Within r²SCAN+rVV10, the lanthanum manganese indium telluride LaMnInTe3 [No. 63] is found to have a m_e* along c of 1.5 m₀, an electron effective mass along [100] of 1.9 m₀ and an effective electron mass in the b direction of 2.4 m₀. lutetium bromide [No. 12] was studied in r²SCAN+rVV10, where its effective electron mass in the b direction equals 0.68 m₀, its electron mass 11° off the [101] direction equals 0.89 m₀ and its electron mass 12° off the [10−1] direction equals 1.7 m₀. Within r²SCAN+rVV10, Rb2KAgO2 [Pnnm] is found to have an electron effective mass along [100] of 0.71 m₀, an effective electron mass in the b direction of 0.73 m₀ and a m_e* along c of 0.84 m₀. Within r2SCAN, the lead chromium technetium oxide PbCrTcO6 [No. 149] is found to have an electron mass m* in the basal (ab) plane of 9.5 m₀ and a m_e* along c of 1.4 m₀.